DFT results

Zr₂VGe₆ [C222] by hybrid DFT (HSE06) => volume of the conventional unit cell (Z = 2) 300.8 Å³, volume per atom 16.71 Å³
In5PAs4 [R3m] by DFT (r2SCAN) => unit-cell volume (hexagonal axes) 838.1 Å³, number of formula units Z 3
Y2SH4 [R-3m] by DFT (LDA) => conventional cell volume (hexagonal axes, 21 atoms) 235.2 Å³, volume per atom 11.20 Å³
MoW₂AlN₄ [P3m1] by PET-OMat-S (machine-learned potential) => unit cell volume 92.54 Å³, number of atoms in the cell 8